crystal, space group, case, method, remark, result
Fe6AlGe, P4/mmm, -, DFT-r2SCAN, -, m(Al) -0.18 Bohr magnetons; m(Ge) -0.16 Bohr magnetons
Cr3IrN, Pm-3m, -, DFT-r2SCAN, -, compression modulus 194 GPa
"In0.375Ga0.625As0.8125Sb0.1875–AlAs0.0625Sb0.9375 heterointerface, coherently strained to (001)-oriented GaSb", -, -, HSE06+SOC, -, barrier height for electrons going from In0.375Ga0.625As0.8125Sb0.1875 to AlAs0.0625Sb0.9375 1.231 eV; barrier height for holes going from In0.375Ga0.625As0.8125Sb0.1875 to AlAs0.0625Sb0.9375 0.185 eV; calculated energy gap of In0.375Ga0.625As0.8125Sb0.1875 0.085 eV; calculated energy gap of AlAs0.0625Sb0.9375 1.502 eV
CaBi6V4O20, P-1, "substitutional Co impurity at the vanadium site (Co_{V}), 2i position, fractional coordinates 0.34, 0.38, 0.25", DFT-HSE06, -, (2-/3-) defect level above the top of the valence band 3.03 eV; (2-/3-) defect level below the bottom of the conduction band 0.95 eV; (3-/4-) defect level above the top of the valence band 3.67 eV; (3-/4-) defect level below the bottom of the conduction band 0.31 eV
CaSnN2, R-3m, -, DFT-r2SCAN, -, compression modulus 158 GPa
Ba2Au2Ag2SnGe3, C2, -, DFT-PBEsol, -, crystallographic density Dx 8.803 g/cm3; ⟨dNN⟩ 2.802 Å; cell parameter a 6.574 Å; unit cell dimension b 10.69 Å; c 6.552 Å; angle β between the conventional lattice vectors a and c 90.19 degrees
C6H17Cl3GeO2P2, P-1, -, r2SCAN+rVV10, -, energy separation between the two highest valence bands 0.67 eV
GdBiO4, C2/c, T = 600 K, DFT-r2SCAN, -, 3rd-order/2nd-order force ratio in percent for thermal displacements with classical statistics 22; percentage contribution of four-phonon processes to the scattering of heat-carrying phonons 11; percent of lattice heat conduction due to interband phonon tunneling 19
V5GaB2, I4/mcm, -, DFT-r2SCAN, -, perceptual lightness L* 77; a* coordinate in CIELAB color space 0.00; yellowness (b*) 0.00; CIELAB chroma C* 0.00
Fe7ZnAl4, P-3m1, -, DFT-r2SCAN, -, per-atom electron population of the occupied Fe(3d) states 6.8; mean energy of the filled iron 3d states measured from the Fermi level -2.63 eV; per-atom electron population of the occupied Zn(3d) states 9.9; mean energy of the filled zinc 3d states measured from the Fermi level -7.76 eV; per-atom electron population of the occupied Al(3p) states 2.7; mean energy of the filled aluminum 3p states measured from the Fermi level -3.97 eV
Cs2Pb2Po(CO3)F2, P3m1, -, DFT-r2SCAN, -, total magnetic moment per atom 0.00 μB/atom
Nb2Mn3Pd, Ama2, -, DFT-r2SCAN, -, density of states at the Fermi level 1.00 per eV per atom
La3RhGa3, C2/m, -, DFT-r2SCAN, -, main component Vzz of the EFG tensor at Rh 9.67 ×10²¹ V/m²; asymmetry parameter of the electric field gradient at Rh 0.39
NiAl(110) on Cu2O(110), -, -, r2SCAN+rVV10, -, minimum interfacial distance 1.85 Å
Mg3NiCu2, Cmmm, -, DFT-r2SCAN, -, ρλ along the worst axis 9.28 ×10⁻¹⁶ Ω m²
MnCr2HfS6, R3, -, r2SCAN shifted to the HSE06 gap, -, refractive index for 589 nm light polarised normal to the c axis 4.08; refractive index along the c axis at 589 nm 5.10
monoclinic indium niobate, -, uniaxial strain ε = +1.5% along [010], G0W0+BSE, -, electron–hole binding energy of the lowest direct excitonic state 0.521 eV
Sc2Te3(001) on BiOBr(001), -, -, r2SCAN+rVV10, -, work of separation 0.24 J m⁻²; minimum interfacial distance 3.43 Å
ZnFeO(PO4), C2/c, -, r2SCAN+U, not an altermagnet, maximum spin polarization of the current over all directions 0.00 %; largest altermagnetic band splitting 0.00 eV; average altermagnetic (AM) splitting of opposite-spin bands 0.000 eV
Fe(110) bonded to LaInO3(001) (orthorhombic perovskite structure), -, -, r2SCAN+rVV10, this method failed a lab check: a work of adhesion's change between two substrates, work of separation 2.27 J m⁻²; work of adhesion (limited to the metal's work of cohesion) 2.27 J m⁻²; wetting angle θ 102 degrees
Sc2MgMn, P4/mmm, -, DFT-r2SCAN, -, asymmetry parameter of the electric field gradient at Mn 0.00; abs(CQ) for Mn 5.57 MHz; Mn NQR frequency ν_NQR (highest line) 1.67 MHz
MgIn2S4(100) on Ba2HfS4(001), -, -, r2SCAN+rVV10, -, work of separation 0.601 J m⁻²; minimum interfacial distance 2.46 Å; interface dipole (ID) 1.39 eV
CdSnO3 (cadmium metastannate), P21/m, uniaxial strain ε = -0.75% along [010], r2SCAN+D3(BJ), -, "E_strained − E_unstrained 0.476 meV per atom; σ (uniaxial, tension positive) -1.372 GPa"
Sc3GaTe6, Cmc21, "Ga on Te's site, site 4a at 0 0.46 0.8, in the growth that favours it most", r2SCAN+rVV10 with HSE06 band edges, further charges may be stable, E_form (EF at midgap) 2.18 eV